Simulation summary

compound, space group, theory, amount by which the random phase approximation underestimates the cohesive energy [eV per atom]
Al5C3N, P6_3/mmc, derived from diffusion Monte Carlo on cohesion (with LDA's fixed nodes) and from the RPA on formation and cohesion (on r²SCAN's orbitals), 0.29
cubic perovskite MgNaF3, -, derived from diffusion Monte Carlo on cohesion (with LDA's fixed nodes) and from the RPA on formation and cohesion (on r²SCAN's orbitals), 0.19